{"formula": "BiSnCdSb", "sg": "I212121", "xc": "r2SCAN meta-GGA", "unit-cell volume (Z = 4) [Å³]": 584.3, "volume per atom [Å³]": 36.52}
{"formula": "α-SnS", "sg": "Pnma", "xc": "r2SCAN+rVV10", "unit cell volume [Å³]": 196.5, "number of formula units Z": 4}
{"formula": "Ir2MnTa", "sg": "P4/mmm", "xc": "r2SCAN meta-GGA", "remark": "doubtful: it relaxed to a cell whose proportions differ from the given one's by over 8%", "volume of the unit cell (Z = 1) [Å³]": 59.61}
{"formula": "In4NAs2P", "sg": "P3m1", "xc": "SCAN+rVV10", "cell volume V (8 atoms) [Å³]": 192.1, "volume per atom [Å³]": 24.02}
{"formula": "NiFeB", "sg": "Fmmm", "xc": "GGA-PBEsol", "unit cell volume [Å³]": 205.9, "number of formula units Z": 8}
{"formula": "PdCa3Ba", "sg": "I4mm", "xc": "GGA-PBEsol", "cell volume V [Å³]": 377.3, "number of formula units Z": 2, "volume per atom [Å³]": 37.73}
{"formula": "GaNb4C2", "sg": "P63/mmc", "xc": "r2SCAN meta-GGA", "conventional cell volume (Z = 2) [Å³]": 200.1}
{"formula": "InScCu2O4", "sg": "R-3m", "xc": "r2SCAN meta-GGA", "volume of the unit cell (hexagonal axes) [Å³]": 632.8, "number of atoms in the cell": 48}
{"formula": "SnGeTe2S2", "sg": "C2", "xc": "PBEsol+D3", "unit-cell volume (12 atoms) [Å³]": 353.1}
{"formula": "VAgBaKSe4", "sg": "I-4", "xc": "r2SCAN meta-GGA", "cell volume V [Å³]": 466.3, "number of formula units Z": 2, "volume per atom [Å³]": 29.14}
{"formula": "Fe2KAs2", "sg": "I4/mmm", "xc": "GGA-PBEsol", "unit-cell volume [Å³]": 188.5, "number of formula units Z": 2}
{"formula": "AgRhCo4Al6", "sg": "I4/mmm", "xc": "HSE06 hybrid DFT", "unit cell volume [Å³]": 294.0, "number of atoms in the cell": 24}
{"formula": "MgZrCoIn", "sg": "P42/mmc", "xc": "PET-OMat-S (machine-learned potential)", "cell volume V [Å³]": 146.0, "number of formula units Z": 2}
{"formula": "Sn2NiLa6", "sg": "Immm", "xc": "r2SCAN meta-GGA", "cell volume [Å³]": 1156, "number of formula units Z": 4}
{"formula": "V2Ti3Si4", "sg": "P21/c", "xc": "r2SCAN meta-GGA", "cell volume (Z = 2) [Å³]": 258.5, "volume per atom [Å³]": 14.36}
{"formula": "Zr2CN", "sg": "Pmmn", "xc": "DFT-LDA", "unit cell volume [Å³]": 191.8, "number of formula units Z": 4}
{"formula": "Hf2PbAs3", "sg": "P-4m2", "xc": "DFT-LDA", "volume of the unit cell (6 atoms) [Å³]": 118.6}
{"formula": "CSi7", "sg": "Pm", "xc": "MACE-MPA-0 (machine-learned potential)", "volume of the conventional unit cell (16 atoms) [Å³]": 280.5}
{"formula": "Mg4V2O9", "sg": "P-3c1", "xc": "GGA-PBE", "unit cell volume [Å³]": 306.8, "number of atoms in the cell": 30, "volume per atom [Å³]": 10.23}
{"formula": "CuAu-ordered AlCuSe2", "sg": "P-4m2", "xc": "r2SCAN meta-GGA", "cell volume V [Å³]": 86.04, "number of formula units Z": 1}
{"formula": "ZrNbTe4", "sg": "Cmcm", "xc": "r2SCAN+D4", "cell volume (Z = 24) [Å³]": 4265}
{"formula": "Mo2SnO5", "sg": "C2/c", "xc": "r2SCAN+rVV10", "cell volume V (Z = 4) [Å³]": 375.7, "volume per atom [Å³]": 11.74}
{"formula": "Mg2CaAs2O8", "sg": "P-3", "xc": "optPBE-vdW", "conventional cell volume [Å³]": 197.0, "number of formula units Z": 1, "volume per atom [Å³]": 15.15}
{"formula": "AlZn3ScO6", "sg": "R3m", "xc": "GGA-PBEsol", "conventional cell volume (hexagonal axes) [Å³]": 367.3, "number of atoms in the cell": 33}
{"formula": "BiSbNb2O8", "sg": "Cm", "xc": "HSE06 hybrid DFT", "cell volume V [Å³]": 339.2, "number of formula units Z": 2, "volume per atom [Å³]": 14.13}
{"formula": "CoCu2Ba2O2S2", "sg": "I4/mmm", "xc": "GGA-PBEsol", "volume of the conventional unit cell [Å³]": 293.6, "number of formula units Z": 2, "volume per atom [Å³]": 16.31}
{"formula": "KNaCaBr4", "sg": "Imma", "xc": "r2SCAN meta-GGA", "cell volume V (Z = 4) [Å³]": 1021}
{"formula": "Si2GeSn", "sg": "P3m1", "xc": "vdW-DF3-opt1", "unit-cell volume (8 atoms) [Å³]": 193.6}
{"formula": "Na2KBP2", "sg": "I4/mmm", "xc": "r2SCANh", "unit cell volume [Å³]": 308.2, "number of atoms in the cell": 12}
{"formula": "Fe3BP", "sg": "Cmcm", "xc": "GGA-PBE", "volume of the conventional unit cell (20 atoms) [Å³]": 201.0, "volume per atom [Å³]": 10.05}
{"formula": "rock-salt YS", "xc": "HSE06 hybrid DFT", "unit-cell volume (Z = 4) [Å³]": 166.8}
{"formula": "Na6PBi", "sg": "P-6m2", "xc": "GGA-PBE", "unit-cell volume (Z = 1) [Å³]": 220.7}